{"compound": "PbPd2Y2", "space_group": "P4/mbm", "system": "+1% uniaxial deformation along [001]", "method": "r²SCAN", "remark": "doubtful", "density of states within about 0.2 eV of the Fermi level [states/eV per atom]": 0.497}
{"compound": "MnTaF8", "space_group": "Cmmm", "method": "r2SCAN+U+rVV10", "density [g/cm³]": 5.26, "energy above competing phases [meV/atom]": 46}
{"compound": "AlB2-type yttrium diboride(20-21) surface", "method": "GGA-PBE", "surface energy [J/m2]": 2.0}
{"compound": "NpCm2O5", "space_group": "R-3m", "method": "HSE", "calculated band gap [eV]": 3.1}
{"compound": "samarium chromate(V)", "space_group": "I41/amd", "method": "GGA-PBE", "bulk modulus [GPa]": 118}
{"compound": "Cl2CrCsI", "space_group": "Fmmm", "method": "r2SCAN+rVV10", "largest atomic moment [μB]": 3.53}
{"compound": "BiMgNa", "space_group": "Pnma", "method": "HSE06+D3", "formation energy [eV/atom]": -0.5}
{"compound": "Ga3P2Sb", "space_group": "Imm2", "method": "GGA-PBEsol", "lowest optical phonon at the zone centre (negative if imaginary) [cm⁻¹]": 63.95, "mean lattice thermal conductivity at 300 K [W/(m K)]": 25.37, "mean lattice thermal conductivity at 300 K with a single isotope of each element [W/(m K)]": 26.55}
{"compound": "ClGeH6P", "space_group": "R3m", "method": "r2SCAN+D4", "volume [Å³/atom]": 16}
{"compound": "GeNiTa4", "space_group": "I422", "method": "r²SCAN", "density [g/cm³]": 14.70, "cohesive energy [eV/atom]": 7.09, "states at Fermi level [per eV per atom]": 0.472}
{"compound": "Mn2Na3O12Sb3", "space_group": "R3", "method": "r2SCAN+U", "formation energy [eV/atom]": -1.9}
{"compound": "Pd3CuH2", "space_group": "P-4m2", "method": "linear response in PBEsol", "electron-phonon coupling λ": 0.18}